DFT results

- ordered Hf0.5Ti0.5O2 (space group P-1, triclinic), Si_{i} defect: r2SCAN, against HSE06's band edges defect's deepest level, from the nearer band edge 1.46 eV
- BCsSe3 (space group P2_1/c, monoclinic), H_{i} defect: r2SCAN+rVV10, against HSE06's band edges defect's deepest level, from the nearer band edge 0.92 eV, defect's donor level, below the conduction-band bottom 1.84 eV, defect's acceptor level, above the valence-band top 0.92 eV, formation energy of interstitial H⁺ at the valence-band top 0.82 eV
- O16Sr2Zr7 (space group R-3, rhombohedral), Ga_{i} defect: r2SCAN, against HSE06's band edges defect's deepest level, from the nearer band edge 2.06 eV
- Br2Ge3I4 (space group C2/m, monoclinic), Te_{I} defect: r2SCAN+rVV10, against HSE06's band edges defect's deepest level, from the nearer band edge 0.49 eV, defect's donor level, below the conduction-band bottom 2.35 eV, dopant acceptor level above the valence-band top 0.49 eV